At the rVV10 level, Cd<sub>2</sub>ClI<sub>5</sub>Mn [Cm] shows a unit cell volume (18 atoms) of 614.4 Å³.
At the HSE06 level, MgRh<sub>2</sub>Si [Fm-3m] shows a unit cell volume (16 atoms) of 208.9 Å³.
At the GGA-PBEsol level, MnB [I41/amd] shows a unit cell volume of 128.1 Å³, a number of formula units Z of 8 and a volume per atom of 8.007 Å³.
At the HSE06 level, AmOCl (americium oxychloride) [P4/nmm] shows a unit cell volume (6 atoms) of 110.2 Å³ and a volume per atom of 18.36 Å³.
According to BLYP, Ni<sub>2</sub>Sb<sub>2</sub>SrZr [R3m] has a unit cell volume (hexagonal axes) of 424.1 Å³, a number of atoms in the cell of 18 and a volume per atom of 23.56 Å³.
At the HSE03 level, Hf2Sb [Fmmm] shows a unit cell volume of 526.8 Å³, a number of atoms in the cell of 24 and a volume per atom of 21.95 Å³.
At the GGA-PBEsol level, BaIn<sub>2</sub>Te<sub>4</sub> [I422] shows a unit cell volume of 505.2 Å³ and a number of atoms in the cell of 14.
At the r²SCANh level, CdMgSe<sub>2</sub> [I-42d] shows a unit cell volume of 437.3 Å³, a number of formula units Z of 4 and a volume per atom of 27.33 Å³.
At the PET-MAD-S 1.6+D3(BJ) (machine-learned potential) level, sphalerite-type cadmium selenide shows a unit cell volume of 226.9 Å³, a number of atoms in the cell of 8 and a volume per atom of 28.37 Å³.
According to revPBE, AlCu [R-3m] has a unit cell volume (hexagonal axes, Z = 3) of 83.99 Å³ and a volume per atom of 14.00 Å³.
According to GGA-PBE, WO<sub>3</sub> (tungsten trioxide) [Pbca] has a unit cell volume (32 atoms) of 457.1 Å³.
At the r²SCAN level, AsIn<sub>4</sub>P<sub>2</sub>Sb [P3m1] shows a unit cell volume of 229.5 Å³ and a number of atoms in the cell of 8.
According to BEEF-vdW, Ni<sub>2</sub>P (dinickel phosphide) [I4/mcm] has a unit cell volume (12 atoms) of 140.8 Å³.
At the HSE06 level, CsF<sub>6</sub>Li<sub>2</sub>Y [Fm-3m] shows a unit cell volume of 475.6 Å³, a number of atoms in the cell of 40 and a volume per atom of 11.89 Å³.
According to r²SCAN, Ag<sub>3</sub>Al<sub>2</sub>Mg<sub>2</sub> [C2/m] has a unit cell volume of 244.0 Å³ and a number of atoms in the cell of 14.
At the GGA-PBEsol level, C<sub>2</sub>NbTa [R-3m] shows a unit cell volume (hexagonal axes) of 131.8 Å³ and a number of atoms in the cell of 12.
At the PET-OMAD-S (machine-learned potential) level, Hg4ZnTe5 [P1] shows a unit cell volume of 331.8 Å³ and a number of atoms in the cell of 10.
According to r²SCAN, HgBe4S3Se2 [Imm2] has a unit cell volume (Z = 2) of 351.1 Å³.
At the MACE-MPA-0 (machine-learned potential) level, Ag<sub>3</sub>O [P-31m] shows a unit cell volume (8 atoms) of 126.1 Å³.
At the GGA-PBE level, δ-lithium aluminate shows a unit cell volume of 129.0 Å³, a number of atoms in the cell of 16 and a volume per atom of 8.062 Å³.
According to RPBE, LiB (lithium monoboride) [P6<sub>3</sub>/mmc] has a unit cell volume (4 atoms) of 46.08 Å³ and a volume per atom of 11.52 Å³.
At the r²SCAN level, GaMgSc<sub>2</sub> [P4/mmm] shows a unit cell volume of 81.53 Å³, a number of formula units Z of 1 and a volume per atom of 20.38 Å³.
According to r²SCAN, LiAuS [Fddd] has a unit cell volume (Z = 16) of 914.9 Å³.
At the r²SCAN level, AuMoNi<sub>6</sub> [P4/mmm] shows a unit cell volume (Z = 1) of 94.96 Å³.
According to r²SCAN, Ru2PrP2 [I4/mmm] has a unit cell volume of 172.1 Å³ and a number of formula units Z of 2.
At the rev-vdW-DF2 level, Br<sub>6</sub>GeHf [C2/m] shows a unit cell volume (Z = 2) of 494.7 Å³.
According to rev-vdW-DF2, W3VSe5Te3 [Pm] has a unit cell volume (12 atoms) of 269.0 Å³.
At the GGA-PBE level, AuHo<sub>2</sub>V<sub>3</sub> [P6<sub>3</sub>/mmc] shows a unit cell volume of 226.2 Å³, a number of atoms in the cell of 12 and a volume per atom of 18.85 Å³.
At the r²SCAN+SOC level, BiCsF<sub>6</sub>Zn [P312] shows a unit cell volume (9 atoms) of 188.5 Å³.
At the TM level, Al<sub>4</sub>As<sub>2</sub>PSb [I-4] shows a unit cell volume of 374.7 Å³ and a number of formula units Z of 2.
At the r²SCAN level, Ag<sub>2</sub>SbSe<sub>4</sub>Sn [R-3m] shows a unit cell volume (hexagonal axes, Z = 3) of 562.8 Å³.
At the r²SCAN level, HfLi<sub>2</sub>MgS<sub>4</sub> [I-4m2] shows a unit cell volume of 280.8 Å³ and a number of atoms in the cell of 16.